Calculated properties

Task: estimate the r²SCAN+rVV10 result for SnS2(0001) on an As2S3(010) substrate.
Answer: work of separation 0.220 J/m², shortest distance across 3.24 Å and interface dipole 0.0163 eV

Q: What does r²SCAN+rVV10 give for C6H8MnO4 (#15)?
A: The bulk modulus is 29 GPa.

Task: estimate the r²SCAN+rVV10 result for AgI2 (#2).
Answer: electron mass within layers 0.63 m_e, electron density of states mass 2.3 m_e, effective density of conduction states at 300 K 8.6e+19 per cm³, distance to the next conduction band 2.19 eV, hole mass 0.42 m_e and hole mass within layers 0.62 m_e

Task: estimate the r²SCAN+rVV10 result for CuSO3 (C2/m).
Answer: exfoliation energy 17.0 meV/Å², exfoliation energy 37 meV/atom, layer ionisation energy 6.53 eV, layer electron affinity 5.36 eV and layer thickness between outermost nuclei 3.94 Å

Task: estimate the r2SCAN result for FeNi2 (#12).
Answer: mean Bader basin volume (Fe) 10.5 Å³ and mean Bader basin volume (Ni) 11.3 Å³

Q: What does r²SCAN+rVV10 give for Ta2CoCu (#139)?
A: The formation energy is 0.08 eV per atom.

Q: What does r²SCAN with HSE06 band edges give for a F dopant on an O site in BaMo4O8(PO4)2 (#121) (8i, frac. coords. 0.14 0.14 0.22, growth conditions minimizing the defect's E_form) (remark: further charges may be stable)?
A: The formation energy with Fermi level at valence band top (charge +1) is -0.28 eV and the formation energy with Fermi level at valence band top (charge 0) is 0.97 eV.

Task: estimate the r²SCAN+rVV10 result for RbKBa2Br6 (R3).
Answer: electron mass (in the ab plane) 0.42 m_e and electron mass (along c) 0.43 m_e

Q: What does r²SCAN+rVV10 give for La4Bi2SbN2 (C2/m)?
A: The bulk modulus is 50 GPa.

Q: What does r2SCAN give for Ba3Cu9Zn2 (#71)?
A: The interband ε2 (3 eV) is 7.9 and the interband ε2 (5 eV) is 4.0.

Q: What does r2SCAN give for Sc2TeSe (#166)?
A: The elastic constant (C11) is 120 GPa, the elastic constant (C12) is 52.4 GPa, the elastic constant (C13) is 54.1 GPa, the elastic constant (C33) is 126 GPa, the elastic constant (C44) is 56.6 GPa and the elastic constant (C14) is 24.6 GPa.

Task: estimate the r2SCAN result for Pd4Sb (P-1).
Answer: theoretical band gap with spin-orbit coupling 0.00 eV